First-principles data

r²SCAN+U gives FeAsO4 [Cc, #9] a cell volume V (Z = 4) of 433.4 Å³ and a volume per atom of 18.06 Å³. DFT-PBE predicts that InGaAl3P2As3 [Cm, #8] has a cell volume V of 470.3 Å³ and a number of atoms in the cell of 20. DFT-r2SCAN predicts that Cd24Zn7WO32 [Cm, #8] has a cell volume V (128 atoms) of 1975 Å³ and a volume per atom of 15.43 Å³. DFT-HSE06 predicts that Zr2FeRh [Cmmm, #65] (remark: doubtful) has a cell volume V (8 atoms) of 140.4 Å³. AM05 gives Pb3CdTe2S2 [Pmmm, #47] a cell volume V of 229.8 Å³ and a number of atoms in the cell of 8. PET-OMat-S (machine-learned potential) gives B2 ZnMn [Pm-3m] a cell volume V (2 atoms) of 27.22 Å³. DFT-PBE predicts that anti-rutile Ti2N has a cell volume V (6 atoms) of 74.50 Å³ and a volume per atom of 12.42 Å³. DFT-PBEsol predicts that Li2Si3GeAs6 [P1, #1] has a cell volume V (12 atoms) of 260.2 Å³. DFT-PBEsol gives ferroelectric LiNbO3 a cell volume V (hexagonal axes, Z = 6) of 315.3 Å³. DFT-PBEsol predicts that AgInTe2 [I-42d] has a cell volume V of 528.0 Å³ and a number of formula units Z of 4. DFT-PBEsol predicts that WRe [Pm-3m, #221] has a cell volume V of 30.31 Å³ and a number of atoms in the cell of 2. rVV10 predicts that LiYI4 [P2/m] has a cell volume V of 221.5 Å³, a number of atoms in the cell of 6 and a volume per atom of 36.91 Å³.